Computed values

Ca<sub>5</sub>P<sub>3</sub>H (P6<sub>3</sub>/mcm, #193), neutral hydrogen monovacancy (V<sub>H</sub>), vs. pure elements, 36 atoms/cell | LDA (remark: doubtful: it includes the strain energy of another functional's geometry) | energy of formation: 1.41 eV
La<sub>2</sub>Rh<sub>4</sub>GaSn<sub>3</sub> (P-4m2, #115), neutral gallium-on-lanthanum antisite defect (Ga<sub>La</sub>), vs. pure elements, 30 atoms/cell | PBEsol | energy of formation: 2.27 eV
Ba<sub>3</sub>Pt<sub>7</sub>Cu<sub>2</sub> (R-3m, #166), neutral platinum monovacancy (V<sub>Pt</sub>) (7-fold site), vs. pure elements, 36 atoms/cell | r2SCAN | energy of formation: 1.73 eV
Hf<sub>4</sub>ZnN<sub>2</sub>S (P-6m2, #187), neutral nitrogen monovacancy (V<sub>N</sub>), vs. pure elements, 32 atoms/cell | PET-OMAD-S (machine-learned potential) | energy of formation: 3.74 eV
CaY<sub>2</sub>ZrP<sub>4</sub> (P2/m, #10), neutral yttrium monovacancy (V<sub>Y</sub>) (site 2 of 2), vs. pure elements, 32 atoms/cell | r2SCAN | energy of formation: 7.78 eV
TaSiC2 (R3m), neutral C vacancy (site 6 of 8), 48-atom cell, from the pure elements | PET-OMat-S (machine-learned potential) | energy of formation: 0.49 eV
Zr<sub>3</sub>C<sub>2</sub>S (P6<sub>3</sub>/mmc, #194), neutral carbon monovacancy (V<sub>C</sub>), vs. pure elements, 48 atoms/cell | SevenNet-0 (machine-learned potential) | energy of formation: 1.96 eV
AlBO<sub>3</sub> (Cc, #9), neutral oxygen monovacancy (V<sub>O</sub>), O-rich limit | r2SCAN | energy of formation: 5.77 eV
MgPt<sub>3</sub> (I4/mmm, #139), neutral platinum-on-magnesium antisite defect (Pt<sub>Mg</sub>), 32-atom cell, Mg-rich growth conditions | r2SCAN | energy of formation: 3.07 eV
Zn<sub>2</sub>SiO<sub>4</sub> (I-42d, #122), neutral zinc monovacancy (V<sub>Zn</sub>), Zn-rich limit | r2SCAN | energy of formation: 7.22 eV
Rb<sub>2</sub>ZnAsH (P2<sub>1</sub>/m, #11), neutral rubidium monovacancy (V<sub>Rb</sub>) (17-fold site), vs. pure elements, 30 atoms/cell | SCAN+rVV10 (remark: doubtful: it includes the strain energy of another functional's geometry) | energy of formation: 2.37 eV
K2TiWN4 (I-4), neutral Cu interstitial, 40-atom cell, from the pure elements | r2SCAN+D3(BJ)-ATM (remark: doubtful: it includes the strain energy of another functional's geometry) | energy of formation: 2.69 eV
Ba<sub>2</sub>TaN<sub>3</sub> (C2/c, #15), neutral barium monovacancy (V<sub>Ba</sub>), Wyckoff position 8f (0.25, 0.2, 0.86), in the Ba-rich limit | r2SCAN | energy of formation: 5.56 eV
Sr<sub>2</sub>CdZnO<sub>2</sub>Se<sub>2</sub> (P3m1, #156), neutral zinc monovacancy (V<sub>Zn</sub>), Zn-rich limit | r2SCAN | energy of formation: 4.30 eV
HfTi2Ni2Si3 (Pm), neutral Hf-on-Ni antisite (3-fold site), 32-atom cell, from the pure elements | HSE06 (remark: doubtful: it includes the strain energy of another functional's geometry) | energy of formation: 1.08 eV
RbNaCuAs (P2<sub>1</sub>/m, #11), neutral copper-on-arsenic antisite defect (Cu<sub>As</sub>), vs. pure elements, 32 atoms/cell | r2SCAN | energy of formation: 3.86 eV
Cs<sub>2</sub>MgPb (Cmcm, #63), neutral lead-on-magnesium antisite defect (Pb<sub>Mg</sub>), vs. pure elements, 32 atoms/cell | r2SCAN | energy of formation: 0.12 eV
Mo<sub>2</sub>N (C2/m, #12), neutral nitrogen monovacancy (V<sub>N</sub>), N-rich limit | r2SCAN | energy of formation: 1.48 eV
ZrTiSiGe (Pm, #6), neutral titanium monovacancy (V<sub>Ti</sub>) (7-fold site), vs. pure elements, 32 atoms/cell | r2SCAN | energy of formation: 2.55 eV
WTiMo₂Se₈ (Pmm2, no. 25), neutral Se vacancy (V_Se) (next to 2 Mo and 1 Ti), 24-atom supercell, referenced to the pure elements | OFR2 (remark: doubtful: it includes the strain energy of another functional's geometry) | energy of formation: 2.30 eV
La<sub>3</sub>HfBi<sub>5</sub> (P6<sub>3</sub>/mcm, #193), neutral bismuth monovacancy (V<sub>Bi</sub>), 4d (1/3, 2/3, z) with z = 0, Bi-rich chemical potentials | r2SCAN+rVV10 | energy of formation: 1.70 eV
Zr<sub>3</sub>RuZn<sub>2</sub> (P-3m1, #164), neutral boron interstitial (B<sub>i</sub>), vs. pure elements, 36 atoms/cell | PBEsol (remark: doubtful) | energy of formation: 0.01 eV
Sc<sub>3</sub>Ni<sub>7</sub>B<sub>2</sub> (C2/m, #12), neutral nitrogen interstitial (N<sub>i</sub>), vs. pure elements, 36 atoms/cell | r2SCAN | energy of formation: -0.22 eV
LiCaMg<sub>4</sub>Cr<sub>4</sub>Si<sub>5</sub>O<sub>20</sub>(AsO<sub>4</sub>) (C2, #5), neutral oxygen monovacancy (V<sub>O</sub>), O-rich limit | r2SCAN+U | energy of formation: 2.77 eV
SnSiGe<sub>2</sub> (Pm, #6), neutral germanium-on-silicon antisite defect (Ge<sub>Si</sub>) (next to 4 Ge), vs. pure elements, 32 atoms/cell | LAK (remark: doubtful: it includes the strain energy of another functional's geometry) | energy of formation: -0.08 eV
V5Mo (P-3m1), neutral V-on-Mo antisite, 36-atom cell, V-rich | PET-MAD-S 1.6 (machine-learned potential) | energy of formation: 0.00 eV
La2Ag4ZnAl3 (C222), neutral La interstitial, 30-atom cell, from the pure elements | PBEsol | energy of formation: 2.51 eV
YTa2N4 (Cmcm), neutral Y vacancy, 42-atom cell, from the pure elements | BLYP (remark: doubtful: it includes the strain energy of another functional's geometry) | energy of formation: 3.46 eV
Sc<sub>6</sub>AsSe<sub>3</sub> (P2<sub>1</sub>/m, #11), neutral selenium monovacancy (V<sub>Se</sub>), Se-rich limit | r2SCAN | energy of formation: 3.71 eV
CaPdRhGe<sub>2</sub> (I-4m2, #119), neutral palladium monovacancy (V<sub>Pd</sub>), vs. pure elements, 25 atoms/cell | PBEsol | energy of formation: 1.15 eV
BaVO<sub>3</sub> (P1, #1), neutral oxygen monovacancy (v<sub>O</sub>), lattice site 1a (0.2 0.19 0.19), μ_O at the O-rich limit | r2SCAN+U | energy of formation: 3.37 eV
RuRh2NiAl4 (P4mm), neutral Rh vacancy (8-fold site), 32-atom cell, from the pure elements | r2SCAN | energy of formation: 2.64 eV